DFT results

According to PET-OMat-S (machine-learned potential), C₂TaV (space group R3̄m, no. 166) has a conventional cell volume (hexagonal axes, Z = 3) of 122.3 Å³.
According to r²SCAN+D3(BJ), C₄N₄O₄Sn (space group P2₁/c, no. 14) has a conventional cell volume (Z = 4) of 752.2 Å³.
At the r²SCAN+U+rVV10 level, Br₄FeTl (space group I4₁/amd, no. 141) shows a conventional cell volume (24 atoms) of 882.2 Å³.
At the DFT-PBE level, Be₄N₄W (space group R3m, no. 160) shows a conventional cell volume (hexagonal axes, Z = 3) of 210.9 Å³ and a volume per atom of 7.810 Å³.
According to DFT-PBEsol, CCr₂ (space group Pbcn, no. 60) has a conventional cell volume (Z = 4) of 114.2 Å³.
According to DFT-PBEsol, ordered Ir₂Si₀.₇₅Ge₀.₂₅ (space group Pm, no. 6) has a conventional cell volume of 162.4 Å³ and a number of atoms in the cell of 12.
According to DFT-r2SCAN, CsSb(PO4)2 (space group P-3) has a conventional cell volume of 188.9 Å³ and a number of formula units Z of 1.
At the r²SCAN+rVV10 level, Fe3Ge (space group I4/mmm) shows a conventional cell volume (Z = 2) of 96.16 Å³.